First-principles data

CaAl2Si2-type BaCd2As2 (P-3m1), holes by HSE06+SOC → thermopower S with 1e+18 carriers/cm³ at 300 K 368 μV K⁻¹, thermopower S with 1e+19 carriers/cm³ at 300 K 205 μV K⁻¹, thermopower S with 1e+20 carriers/cm³ at 300 K 88 μV K⁻¹, thermopower S with 1e+21 carriers/cm³ at 300 K 36 μV K⁻¹
CsKAuP (P2_1/m) by r²SCAN+rVV10 shifted to the HSE06 gap → principal refractive index at 589 nm (31° from a) 2.52, n at 589 nm along the indicatrix axis 50° from the crystallographic c axis 3.22, RI at 589 nm (along b) 3.65
ZrTiPt2Si2 (P-4m2) by DFT-HSE06 → calculated smallest direct gap 1.766 eV
Sr2La2Cr3MoO12 (C2/m) by DFT-r2SCAN → average on-site plus induced spin moment μs per Mo 0.83 Bohr magnetons
ZrRu6Si5 (Cmmm) by DFT-PBEsol → bulk modulus B 260 GPa
Ag3SF6 (Cmc2_1) by r²SCAN+rVV10 → Ag 4d partial density of states at the Fermi level per eV per Ag atom 0.020, S 3p partial density of states at the Fermi level per eV per S atom 0.002, F 2p partial density of states at the Fermi level per eV per F atom 0.008
C4H6O6Zn (P2_1/c) by DFT-HSE06 → electronic part of the relative permittivity (εel) 2.73, refractive index (RI) 1.65, optical anisotropy Δn 0.170, electronic zero-frequency reflectivity R(0) 0.061, optical polarizability 12.9 Å³ per formula unit
Li2Zr5N6 (R-3m) by DFT-r2SCAN → density 6.26 g/cm^3, decomposition energy ΔEd (compound minus competing phases) 15 meV/atom, cohesive energy per atom 6.33 eV per atom, density of states at the Fermi level 0.25 per eV per atom
Ti2NiPd (P4mm) by SCAN → average DOS within approximately ±0.2 eV of the Fermi level 1.138 states/eV per atom, ⟨vF⟩ 2.161 10⁵ m/s
LaNiNb2O7Cl (P4/mmm) by AM05 → average DOS within approximately ±0.4 eV of the Fermi level 0.392 states/eV per atom, DOS spin polarization near EF -41.95 %, maximum site-projected spin moment 0.594 Bohr magnetons
antiperovskite Ca3SnO (Pm-3m) by DFT-r2SCAN → average phonon frequency ⟨ω⟩ 193 1/cm, Debye temperature θD from the average phonon frequency 369 K, widest phononic band gap 0 1/cm, phonon zero-point energy EZP 35.8 meV/atom, specific heat capacity at constant volume cV (T = 298 K) 0.450 kJ/(kg K)
ScSn2 (I4_1/amd) by Meep, on r²SCAN → wire-grid extinction ratio (ER) at λ = 365 nm 31.4 dB, pass-axis transmittance of the wire grid at 365 nm 68 %
Ba3Sc2O5Se (P4/mmm), valence-band holes by r²SCAN+SOC → (S²σ/τ)_max at T = 300 K subject to abs(S) ≥ 100 μV/K 4.4 ×10¹⁰ W/(m K² s)
RbYHgCl6 (P-31c) by r²SCAN+rVV10 → principal component of the electric field gradient at the chlorine site 6.21 ×10²¹ V/m², EFG asymmetry parameter η at the Cl site 0.93, Cl NQCC (absolute value) 12.3 MHz, max. NQR freq. (Cl) 6.96 MHz
K2NiF4-type La2NiO4 by r²SCAN+U → mean atoms-in-molecules (AIM) basin volume for La 18.1 Å3, mean atoms-in-molecules (AIM) basin volume for Ni 7.9 Å3, mean atoms-in-molecules (AIM) basin volume for O 12.6 Å3
BaSr2Sb2 (P-3m1) by vdW-DF3-opt1 → lowest zone-center optical phonon frequency (negative if imaginary) 72.16 1/cm
RuIrSi2 (Cm) by DFT-r2SCAN → Ru 4d orbital occupancy per atom 7.5, EF-referenced center of mass of the occupied Ru 4d partial DOS -3.00 eV, Ir 5d orbital occupancy per atom 8.1, EF-referenced center of mass of the occupied Ir 5d partial DOS -3.96 eV, Si 3p orbital occupancy per atom 2.6, EF-referenced center of mass of the occupied Si 3p partial DOS -5.24 eV
Al4NP2Sb (Amm2) by DFT-r2SCAN → a-axis length 3.728 Å, b 7.706 Å, c 10.83 Å, density 3.263 g/cm^3, mean nearest-neighbour (NN) spacing 2.178 Å, minimum distance from N to its nearest neighbors 1.971 Å
Hf2ZrTaTi8 (C2/m) by SevenNet-l3i5 (machine-learned potential) → transverse sound velocity vt of the polycrystalline aggregate 1.610 km/s, Debye temperature from elastic constants 204.8 K
NdGaGe2O7 (P2_1/c) by DFT-r2SCAN → shear modulus 62.1 GPa, Young's modulus of elasticity 163 GPa, ν 0.31, density 5.71 g/cm^3, incompressibility K 143 GPa, elastic anisotropy (universal index) 0.60
In4SnS7 (Pc) by r²SCAN+rVV10 → conduction-band effective mass 0.41 m_0
K2PdF6 (P-3m1) by DFT-r2SCAN → energy above the convex hull 0.0 meV/atom, cohesive energy per atom 3.57 eV per atom, density 3.80 g/cm^3
CaY2In (P4/mmm) by DFT-r2SCAN → principal component of the electric field gradient at the calcium site 0.59 ×10²¹ V/m², EFG asymmetry parameter η at the Ca site 0.00, Ca NQCC (absolute value) 0.581 MHz, max. NQR freq. (Ca) 0.124 MHz, principal component of the electric field gradient at the yttrium site -3.43 ×10²¹ V/m², EFG asymmetry parameter η at the Y site 0.24
Cd2Sn2Sb3P (C2), holes by HSE06+SOC → maximum power factor divided by relaxation time at 300 K 4.5 ×10¹⁰ W/(m K² s), maximum power factor divided by relaxation time at 600 K 15 ×10¹⁰ W/(m K² s), maximum power factor divided by relaxation time at 900 K 30 ×10¹⁰ W/(m K² s)